DFT results

When TaRhIr₂ [P4/mmm] is calculated with r²SCAN, the closest Rh–Ir contact distance is 2.75 angstrom and the closest Ta–Ir contact distance is 2.75 angstrom.

We ran r²SCAN+rVV10 on (C₆H₈N₂)(C₆I₂F₄) [P1̄] and found that its closest C–H contact distance is 1.08 angstrom, its closest C–N contact distance is 1.33 angstrom, its closest C–F contact distance is 1.34 angstrom, its nearest-neighbour spacing d(C–C) is 1.39 angstrom and its closest C–I contact distance is 2.10 angstrom.